{"formula": "K2LaIO6", "sg": "Fm-3m, cubic", "xc": "DFT (r2SCAN)", "energy spacing of the two uppermost valence bands [eV]": 0.00}
{"formula": "PbZrO3", "sg": "R-3c, rhombohedral", "xc": "DFT (r2SCAN)", "energy spacing of the two uppermost valence bands [eV]": 0.68}
{"formula": "NaHg2GaF8", "sg": "P2/m, monoclinic", "xc": "DFT (r2SCAN)", "energy spacing of the two uppermost valence bands [eV]": 0.07}
{"formula": "LaTaO4", "sg": "I41/a, tetragonal", "xc": "DFT (r2SCAN)", "energy spacing of the two uppermost valence bands [eV]": 0.00}